Computed values

Heusler NbRu2Ga (Fm-3m) was studied in PET-OMAD-S (machine-learned potential), where its unit cell volume equals 229.8 Å³ and its number of atoms in the cell equals 16.

Within LDA, TiMo3 (Immm) is found to have a unit cell volume (8 atoms) of 120.5 Å³ and a volume per atom of 15.06 Å³.

Within r²SCAN, Li2CdSiO4 (Pmn21) is found to have a unit cell volume of 174.6 Å³ and a number of atoms in the cell of 16.

molybdenum (Mo) (Fm-3m) was studied in rVV10, where its unit cell volume (4 atoms) equals 65.50 Å³.

yttrium orthotantalate (YTaO4) (Cmc21) was studied in PET-MAD-S 1.6+D3(BJ) (machine-learned potential), where its unit cell volume equals 308.9 Å³ and its number of atoms in the cell equals 24.

ordered Ga0.75Al0.25P (Amm2) was studied in rSCAN, where its unit cell volume equals 328.4 Å³ and its number of atoms in the cell equals 16.

Ag3FeP2O8 (C2/m) was studied in PBE+U, where its unit cell volume (Z = 2) equals 353.4 Å³.

Ir3RhAl4 (I4/mmm) was studied in GGA-PBEsol, where its unit cell volume equals 212.9 Å³ and its number of atoms in the cell equals 16.

ZnPbTi4N2 (P-6m2) was studied in LDA, where its unit cell volume equals 107.7 Å³, its number of formula units Z equals 1 and its volume per atom equals 13.46 Å³.

Within PBE+D3, NaInSe2 (R-3m) is found to have a unit cell volume (hexagonal axes) of 283.3 Å³, a number of atoms in the cell of 12 and a volume per atom of 23.61 Å³.

Within r²SCAN+rVV10, elemental rhodium (Rh) is found to have a unit cell volume of 54.65 Å³, a number of atoms in the cell of 4 and a volume per atom of 13.66 Å³.

Within r²SCAN, GaAl3As4 (P-43m) is found to have a unit cell volume (8 atoms) of 182.9 Å³.

Ca3Ga3Sn2VO14 (P321) was studied in GGA-PBEsol, where its unit cell volume (Z = 1) equals 294.4 Å³.

Hf2N2Po (C2/c) was studied in HSEsol, where its unit cell volume (20 atoms) equals 371.4 Å³.

MgBeCd2Te4 (P3m1) was studied in r²SCAN0, where its unit cell volume (8 atoms) equals 250.0 Å³.

Within r²SCAN+rVV10, YBr2F (P63/mmc) is found to have a unit cell volume of 189.4 Å³ and a number of atoms in the cell of 8.